MnRb2S2 (Ibam); PBEsol (remark: not the ground state); total magnetic moment: 5.0 μB per formula unit
Rh5NiSc2B2 (P4/mbm); r2SCAN; total magnetic moment: 1.68 μB per formula unit
CuSmSi (P6_3/mmc); HSE06 (remark: another spin order may be lower); total magnetic moment: 5.14 μB per formula unit
Ga5Co4Fe (P4/mmm); LDA (remark: other calculations of this phase find no net moment); total magnetic moment: 1.55 μB per formula unit